compound, space group, theory, result
Na₃Bi₃USe₈, "R3̄m, No. 166", r2SCAN+rVV10, U–Se nearest-neighbor distance 2.86 Å; Bi–Se nearest-neighbor distance 2.94 Å; Na–Se nearest-neighbor distance 3.00 Å
Rb₂PuI₄Cl₂, "C2/m, No. 12", r2SCAN+U, Pu–Cl nearest-neighbor distance 2.59 Å; Pu–I nearest-neighbor distance 3.01 Å; Rb–Cl nearest-neighbor distance 3.39 Å
BaNiIn, C2/m, r2SCAN, dNN(Ni–Ni) 2.53 Å; Ni–In nearest-neighbor distance 2.58 Å; Ba–Ni nearest-neighbor distance 2.99 Å
AmV₂(P₂O₇)₂, "P1̄, No. 2", r2SCAN+U, P–O nearest-neighbor distance 1.50 Å; V–O nearest-neighbor distance 1.95 Å; Am–O nearest-neighbor distance 2.45 Å
Mg₄PtZn₃, "P4/mmm, No. 123", r2SCAN, Mg–Pt nearest-neighbor distance 2.72 Å; Mg–Zn nearest-neighbor distance 2.81 Å
Cr₃Ta₈O₂₄, "Imm2, No. 44", r2SCAN+U, Ta–O nearest-neighbor distance 1.81 Å; Cr–O nearest-neighbor distance 1.86 Å
Ca4ScHf3As8, R-3m, r2SCAN, Hf–As nearest-neighbor distance 2.73 Å; Sc–As nearest-neighbor distance 2.75 Å; Ca–As nearest-neighbor distance 2.94 Å
BiFePaO₅, "C2/c, No. 15", r2SCAN+U, Fe–O nearest-neighbor distance 1.92 Å; Pa–O nearest-neighbor distance 2.17 Å; Bi–O nearest-neighbor distance 2.37 Å
Zr4AlC2Bi, P-6m2, r2SCAN, Zr–C nearest-neighbor distance 2.30 Å; Zr–Al nearest-neighbor distance 3.05 Å; Zr–Bi nearest-neighbor distance 3.14 Å
Ga₂S₃, "P2₁/c, No. 14", r2SCAN, Ga–S nearest-neighbor distance 2.21 Å
Ag₄Au₅, "I4/mmm, No. 139", r2SCAN, dNN(Ag–Ag) 2.82 Å; dNN(Au–Au) 2.82 Å
Sc3Au4Si4, Immm, r2SCAN, dNN(Si–Si) 2.39 Å; Au–Si nearest-neighbor distance 2.42 Å; Sc–Si nearest-neighbor distance 2.90 Å
Nb12In3Ga, Pmmm, r2SCAN, dNN(Nb–Nb) 2.49 Å; Nb–Ga nearest-neighbor distance 2.85 Å; Nb–In nearest-neighbor distance 2.94 Å
TiFeCo₆, "P4/mmm, No. 123", r2SCAN, dNN(Co–Co) 2.47 Å; Fe–Co nearest-neighbor distance 2.50 Å; Ti–Co nearest-neighbor distance 2.53 Å
TlBa₃IrO₆, "R3̄c, No. 167", r2SCAN, Ir–O nearest-neighbor distance 2.06 Å; Tl–O nearest-neighbor distance 2.38 Å; Ba–O nearest-neighbor distance 2.72 Å
AgAu2GeSe4, I222, r2SCAN+rVV10, Ge–Se nearest-neighbor distance 2.39 Å; Au–Se nearest-neighbor distance 2.44 Å; Ag–Se nearest-neighbor distance 2.65 Å